Crystal	Space group	Theory	net magnetization [Bohr magnetons per atom]
K2ThCl6	P21/c	r²SCAN+rVV10	0.0
Zr$_2$Al$_3$C$_4$	P3m1	r2SCAN meta-GGA	0.0
BaHf(AsO4)2	C2/m	r2SCAN meta-GGA	0.0
CaPb$_3$F$_8$	I4/mmm	r2SCAN meta-GGA	0.0
K$_2$Au$_2$S$_3$	Cmcm	r²SCAN+rVV10	0.0
RbInO2	R-3m	r2SCAN meta-GGA	0.0
LiMgAs	F$\bar{4}$3m	r2SCAN meta-GGA	0.0
Lu$_2$IrPd	Amm2	r2SCAN meta-GGA	0.0
Ta5Fe4P4	I4/m	DFT (PBE)	0.2
ThC$_4$	C2/m	r2SCAN meta-GGA	0.0
SrFe$_2$Ni$_3$	P6/mmm	r2SCAN meta-GGA	1.2
Cu$_2$Al$_2$SeS$_3$	Pm	r²SCAN+rVV10	0.0